Computed values

formula	symmetry	functional	result
TiPd₈ intermetallic	I4/mmm	DFT-r2SCAN	average Ti Bader charge 1.63 e; average Pd Bader charge -0.20 e
VMoCr14	Cmmm	DFT-r2SCAN	average V Bader charge 0.54 e; average Mo Bader charge -0.55 e; average Cr Bader charge 0.00 e
Ba₄TeSe₂S	Imma	r2SCAN+rVV10	average Ba Bader charge 1.44 e; average Te Bader charge -1.38 e; average Se Bader charge -1.44 e; average S Bader charge -1.49 e
potassium silver technetium bromide KAgTcBr₆	P-31c	r2SCAN+rVV10	average K Bader charge 0.85 e; average Ag Bader charge 0.55 e; average Tc Bader charge 1.44 e; average Br Bader charge -0.47 e
sodium lithium zirconium sulfide Na₃LiZr₂S₆	C2/m	DFT-r2SCAN	average Na Bader charge 0.86 e; average Li Bader charge 0.91 e; average Zr Bader charge 2.24 e; average S Bader charge -1.33 e
Sc2Te5O13	P-1	r2SCAN+rVV10	average Sc Bader charge 2.17 e; average Te Bader charge 2.42 e; average O Bader charge -1.27 e
Zr3Ti3Ge2Si	P-62m	DFT-r2SCAN	average Zr Bader charge 1.21 e; average Ti Bader charge 0.96 e; average Ge Bader charge -2.02 e; average Si Bader charge -2.47 e
lanthanum bismuth oxide La₅Bi₂O₁₂	C2/m	DFT-r2SCAN	average La Bader charge 2.16 e; average Bi Bader charge 2.37 e; average O Bader charge -1.30 e
barium strontium magnesium oxide BaSr₂MgO	P4/mmm	r2SCAN+rVV10	average Ba Bader charge 0.91 e; average Sr Bader charge 1.19 e; average Mg Bader charge -1.73 e; average O Bader charge -1.55 e
Zr₄GaC₂S	P-6m2	DFT-r2SCAN	average Zr Bader charge 1.73 e; average Ga Bader charge -1.10 e; average C Bader charge -2.21 e; average S Bader charge -1.40 e
La5Sn3P	P63/mcm	DFT-r2SCAN	average La Bader charge 1.43 e; average Sn Bader charge -1.82 e; average P Bader charge -1.69 e
CrPt₂Sn₄ intermetallic	R-3m	DFT-r2SCAN	average Cr Bader charge 0.70 e; average Pt Bader charge -1.35 e; average Sn Bader charge 0.50 e
Y₇PS₅	C2/m	DFT-r2SCAN	average Y Bader charge 1.55 e; average P Bader charge -2.25 e; average S Bader charge -1.72 e
sodium cerium manganese sulfide Na₄Ce₃MnS₈	R-3m	DFT-r2SCAN	average Na Bader charge 0.87 e; average Ce Bader charge 1.93 e; average Mn Bader charge 1.30 e; average S Bader charge -1.32 e
strontium vanadium oxide SrV₂O₆	C2/m	DFT-r2SCAN	average Sr Bader charge 1.69 e; average V Bader charge 2.30 e; average O Bader charge -1.05 e
rubidium yttrium osmium oxide Rb₂YOsO₆	Fm-3m	DFT-r2SCAN	average Rb Bader charge 0.84 e; average Y Bader charge 2.24 e; average Os Bader charge 2.79 e; average O Bader charge -1.12 e
OsBr₂Cl₈	C2/m	r2SCAN+rVV10	average Os Bader charge 1.71 e; average Br Bader charge 0.31 e; average Cl Bader charge -0.29 e
lanthanum hydride La₂H₅	I4₁/amd	DFT-r2SCAN	average La Bader charge 1.72 e; average H Bader charge -0.69 e
francium titanium vanadium fluoride FrTiVF₆	Imma	r2SCAN+U	average Fr Bader charge 0.96 e; average Ti Bader charge 2.19 e; average V Bader charge 1.65 e; average F Bader charge -0.80 e
tantalum niobium gallium boride TaNb₃Ga₂B₂	P3m1	DFT-r2SCAN	average Ta Bader charge 1.24 e; average Nb Bader charge 1.17 e; average Ga Bader charge -0.70 e; average B Bader charge -1.68 e
francium calcium chloride Fr₂CaCl₄	I4/mmm	r2SCAN+rVV10	average Fr Bader charge 0.88 e; average Ca Bader charge 1.58 e; average Cl Bader charge -0.84 e
EuAu2Ge2	I4/mmm	DFT-r2SCAN	average Eu Bader charge 1.43 e; average Au Bader charge -0.67 e; average Ge Bader charge -0.04 e
Cs₂PuI₅Cl	Cm	r2SCAN+U	average Cs Bader charge 0.86 e; average Pu Bader charge 1.93 e; average I Bader charge -0.60 e; average Cl Bader charge -0.68 e
NdMgSn	I4/mmm	DFT-r2SCAN	average Nd Bader charge 1.31 e; average Mg Bader charge 1.06 e; average Sn Bader charge -2.37 e